r2SCAN+D3(BJ) run on Ba2CdSbO6 (Fm-3m, No. 225) finished: mean atomic volume = 14.7 Å^3/atom
r2SCAN+U run on goethite (FeO(OH)), (001) face, H termination above half a layer of O, half a layer of O and Fe, from the bulk band edges finished: surface electron affinity (EA) = 4.78 eV